DFT results

We ran PET-OMat-S (machine-learned potential) on In2Ga2N3Sb [Pm] and found that its formation enthalpy is 0.03 eV atom⁻¹.